crystal & symmetry & theory & maximum altermagnetic spin splitting [eV] & average altermagnetic spin splitting [eV] & E(lowest non-altermagnetic order) − E(lowest altermagnetic order) [meV per magnetic atom] \\
\hline
Fe1 O1 & P4$_{2}$/mmc & r2SCAN+U & 1.97 & 0.636 & 3.3 \\
CuGeO3 & Pnma & r2SCAN+U+rVV10 & 0.16 & 0.021 & 1.5 \\